compound, space group, method, remark, result
LaY4, R-3m, DFT-r2SCAN, -, d ln M/d ln V 0.66; bulk modulus of elasticity 35.7 GPa
Fe₃GaNi₄, "I4/mmm, tetragonal", DFT-r2SCAN, -, d ln M/d ln V 0.54; bulk modulus of elasticity 186 GPa
Al₄Co₂GaZr, "I4/mmm, tetragonal", DFT-r2SCAN, -, d ln M/d ln V 5.91; bulk modulus of elasticity 133 GPa
MnGeO3, Pmma, r2SCAN+U, -, d ln M/d ln V 0.14; bulk modulus of elasticity 192 GPa
Sc5ZrAl3, P63/mcm, DFT-r2SCAN, -, d ln M/d ln V 1.97; bulk modulus of elasticity 77.4 GPa
CoIr₂Zn, "R3m, rhombohedral", DFT-r2SCAN, -, d ln M/d ln V 0.76; bulk modulus of elasticity 254 GPa
CeCuSe2, P21/c, DFT-r2SCAN, -, d ln M/d ln V 0.15; bulk modulus of elasticity 62.6 GPa
AuBa₃Sr₂, "Immm, orthorhombic", DFT-r2SCAN, -, d ln M/d ln V 0.96; bulk modulus of elasticity 11.8 GPa
Ge₄Pd₄Yb₃, "Immm, orthorhombic", DFT-r2SCAN, -, d ln M/d ln V -1.09
Cr₂Mn, "I4/mmm, tetragonal", DFT-r2SCAN, -, d ln M/d ln V 1.00; bulk modulus of elasticity 90.4 GPa
Ti3MnNi2Ga3, P-62m, DFT-r2SCAN, -, d ln M/d ln V 6.92; bulk modulus of elasticity 150 GPa
Co2Sb3, R-3c, DFT-r2SCAN, -, d ln M/d ln V 4.45; bulk modulus of elasticity 111 GPa
SmCr4Al8, I4/mmm, DFT-r2SCAN, 4f moments left out, d ln M/d ln V 0.95; bulk modulus of elasticity 96.1 GPa
Al₂Co₂HfIr₂Mn, "P4̄m2, tetragonal", DFT-r2SCAN, -, d ln M/d ln V 0.80; bulk modulus of elasticity 200 GPa
Ni₄Pd₄Pt, "I4/mmm, tetragonal", DFT-r2SCAN, -, d ln M/d ln V 0.52; bulk modulus of elasticity 197 GPa
Al₂Ca₆FN, "Fm3̄m, cubic", DFT-r2SCAN, -, d ln M/d ln V 0.20
PtTa₆V, "Pm3̄, cubic", DFT-r2SCAN, -, d ln M/d ln V 6.18; bulk modulus of elasticity 220 GPa
Fe14RhIr, P4/mmm, DFT-r2SCAN, -, d ln M/d ln V 0.54; bulk modulus of elasticity 189 GPa
CDy₂Fe₂Si₂, "C2/m, monoclinic", DFT-r2SCAN, 4f moments left out, d ln M/d ln V 3.81; bulk modulus of elasticity 108 GPa
Ba₆CaSr₅, "Immm, orthorhombic", DFT-r2SCAN, -, d ln M/d ln V -0.10; bulk modulus of elasticity 10.6 GPa
Co₃FeMg₂, "R3̄m, rhombohedral", DFT-r2SCAN, -, d ln M/d ln V 0.51; bulk modulus of elasticity 121 GPa
Y2MnC4, P-1, DFT-r2SCAN, -, d ln M/d ln V 1.89; bulk modulus of elasticity 125 GPa
MnPtRh₂, "P4/mmm, tetragonal", DFT-r2SCAN, -, d ln M/d ln V 0.66; bulk modulus of elasticity 221 GPa
Fe₂La₂Mn, "C2/m, monoclinic", DFT-r2SCAN, -, d ln M/d ln V 0.53; bulk modulus of elasticity 48.6 GPa